Simulation summary

We ran DFT (LDA) on CdAgTlS2 in P2/c, no. 13 and found that its hole conductivity effective mass (directional harmonic mean) is 0.863 m₀.
We ran DFT-r2SCAN on PdBiSe in P3m1, no. 156 and found that its Bi 6s projected DOS at the Fermi level (states/eV per Bi atom) is 0.032, its Bi 6p projected DOS at the Fermi level (states/eV per Bi atom) is 0.39, its Pd 4d projected DOS at the Fermi level (states/eV per Pd atom) is 0.21 and its Se 4p projected DOS at the Fermi level (states/eV per Se atom) is 0.54.
When PbMg2I6 in C2/m, no. 12 is calculated with optPBE-vdW, the V/N is 39.2 Å^3/atom.
When Mg3Ge2O5(OH)4 in P31m is calculated with r²SCAN+rVV10, the energy above the ground-state hull is 0.0 meV atom⁻¹, the cohesive energy is 4.75 eV per atom and the D_calc is 3.26 g/cm³.